First-principles data

crystal, symmetry, theory, result
Ta3SiB4, Pmmm, PBE, cell volume V 85.84 Å³; number of atoms in the cell 8
NbMn2Co3, Cmmm, r2SCAN, conventional cell volume 306.5 Å³; number of atoms in the cell 24
Sr4SSe3, P4/mmm, SevenNet-0 (machine-learned potential), unit cell volume (8 atoms) 243.6 Å³; volume per atom 30.45 Å³
L11 NiCu, -, vdW-DF-cx, "volume of the conventional unit cell (hexagonal axes, 6 atoms) 65.17 Å³"
L10 CuAu, -, r2SCAN, unit-cell volume 29.06 Å³; number of formula units Z 1
CuRh3Al4, Pmmm, PBEsol, cell volume (Z = 1) 104.9 Å³
NbSbTe, C2/m, r²SCAN+rVV10, cell volume (Z = 4) 286.3 Å³
Tl4HgSeS2, C2/m, r²SCAN+rVV10, unit-cell volume 472.2 Å³; number of formula units Z 2